Calculated properties

[r2SCAN+SOC] Ba2 Cl6 Sr1 (Immm, orthorhombic): cell volume (18 atoms) = 566.4 Å³
[PBEsol] CsLiMnTe2 (I-4m2) (remark: not the ground state): cell volume (Z = 2) = 309.7 Å³
[LDA] C14 CaMg2: cell volume V (12 atoms) = 316.3 Å³
[PET-OMat-S (machine-learned potential)] Pt1 Te1 (P63/mmc, hexagonal): cell volume = 88.96 Å³, number of atoms in the cell = 4